DFT results

Y2AgAu2 (P4/mbm)
functional: DFT-r2SCAN
colour CIELAB (L*): 80
colour CIELAB (a*): 2
colour CIELAB (b*): 20
colour CIELAB (C*): 20

Ta3Mn4Ga (#123)
functional: DFT-r2SCAN
colour CIELAB (L*): 79
colour CIELAB (a*): 0.00
colour CIELAB (b*): 2
colour CIELAB (C*): 2

Nb3Ag (#65)
functional: DFT-r2SCAN
colour CIELAB (L*): 84
colour CIELAB (a*): -1
colour CIELAB (b*): 6
colour CIELAB (C*): 6

LaZn2Ga2 (#129)
functional: DFT-r2SCAN
colour CIELAB (L*): 80
colour CIELAB (a*): 0.00
colour CIELAB (b*): 1
colour CIELAB (C*): 1

Hf4AuSb (#12)
functional: DFT-r2SCAN
colour CIELAB (L*): 76
colour CIELAB (a*): 0.00
colour CIELAB (b*): 1
colour CIELAB (C*): 1

Co5Al3 (#65)
functional: DFT-r2SCAN
colour CIELAB (L*): 76
colour CIELAB (a*): 5
colour CIELAB (b*): 4
colour CIELAB (C*): 7

Y2ZnIn3 (P63/mmc)
functional: DFT-r2SCAN
colour CIELAB (L*): 79
colour CIELAB (a*): -4
colour CIELAB (b*): 2
colour CIELAB (C*): 5

Ni4GaB (#71)
functional: DFT-r2SCAN
colour CIELAB (L*): 80
colour CIELAB (a*): -2
colour CIELAB (b*): 15
colour CIELAB (C*): 15

Ca3Mg7Pd4 (#12)
functional: DFT-r2SCAN
colour CIELAB (L*): 91
colour CIELAB (a*): -2
colour CIELAB (b*): 9
colour CIELAB (C*): 9

YAg2Sn2 (I4/mmm)
functional: DFT-r2SCAN
colour CIELAB (L*): 76
colour CIELAB (a*): 0.00
colour CIELAB (b*): 6
colour CIELAB (C*): 6

SrSnSb (#63)
functional: r2SCAN+rVV10
colour CIELAB (L*): 68
colour CIELAB (a*): -3
colour CIELAB (b*): -9
colour CIELAB (C*): 10

AgZn6Ga8 (#148)
functional: DFT-r2SCAN
colour CIELAB (L*): 93
colour CIELAB (a*): 0.00
colour CIELAB (b*): 0.00
colour CIELAB (C*): 1